Calculated properties

* tetragonal chalcocite (Cu2S), point defect Br_S: r2SCAN with HSE06 band edges (+/0) thermodynamic transition level above the valence band edge 1.71 eV, donor ionization energy (+/0) 0.02 eV